DFT results

We ran r2SCAN+rVV10 on NaDyCl4 (P2/c) and found that its mass per unit volume is 3.41 g/cm^3 and its decomposition energy ΔEd (compound minus competing phases) is 14 meV/atom.

When a H interstitial defect in Cs3Re3S4I4 (Fm-3m) is calculated with the study of a defect (r2SCAN+rVV10, against HSE06's band edges), the ΔEf of the defect at midgap under optimal growth conditions for its formation is 1.97 eV and the formation energy of H_i⁺ at the VBM is 0.49 eV.

When Mg substituting for Sc (site 5 of 5) in InSc5N5Sb (P3m1) (1-in-15 replacement) is calculated with r2SCAN+SOC, the electronic density of states near the Fermi level (within about 0.4 eV) is 0.146 states/eV per atom.

When SrCaN (R3m) is calculated with rev-vdW-DF2, the atomic volume is 25.9 Å^3/atom.

We ran DFT-PBEsol on ordered Na1.75Li0.25Se (P-43m) and found that its Δn (ne − no) is 0.000.

We ran DFT (r2SCAN) on Na20Sr6P3 (P-3) and found that its atomic volume is 39.6 Å^3/atom.

We ran DFT (r2SCAN) on Mg2Tl (Pnma) and found that its solar absorptance of a flat surface is 21 %, its −ε′/ε″ (250 nm) is 3.81, its reflectance R at λ = 250 nm is 83 %, its visible light transmittance of a film 10 nm thick is 14 % and its polarization-dependent reflectance difference (250 nm) is 3 points.

We ran DFT (r2SCAN) on Au4TlPbSb2 (Pm) and found that its magnetization M is 0.00 μ_B/atom.

When ScNiAl (Imma) is calculated with DFT (r2SCAN), the magnetization M is 0.00 μ_B/atom.

We ran DFT-PBEsol on WNbGeSi3 (Pm) and found that its heat of formation is -0.43 eV per atom.

When CrPSe3 (C2/m) is calculated with hybrid DFT (HSE06), the calculated E_gap is 0.00 eV.

We ran isotropic Eliashberg theory in r2SCAN on InPb (R-3m) and found that its superconducting critical temperature Tc from the isotropic Eliashberg equations is 6.1 K. Experiment gives InPb (phase not stated) a superconducting temperature of 6.65 K.

When Rb2(OH)Br (P21/m) is calculated with r2SCAN+rVV10, the mass per unit volume is 3.49 g/cm^3, the decomposition energy ΔEd (compound minus competing phases) is 9 meV/atom and the cohesive energy Ec is 3.32 eV per atom.

When V2(PO4)F (I41/amd) is calculated with DFT (r2SCAN), the maximum spin polarization of the current over all directions is 0.0 %, the max. AM spin splitting is 0.00 eV, the average AM spin splitting is 0.000 eV and the E(lowest non-altermagnetic order) − E(lowest altermagnetic order) is 0.0 meV per magnetic atom.

We ran r2SCAN+U+rVV10 on NaFeCl4 (P21/c) and found that its mass per unit volume is 2.69 g/cm^3 and its decomposition energy ΔEd (compound minus competing phases) is 39 meV/atom.

When the (011) surface of LaPd2Si (Pnma) is calculated with DFT (r2SCAN), the work function φ is 2.33 eV.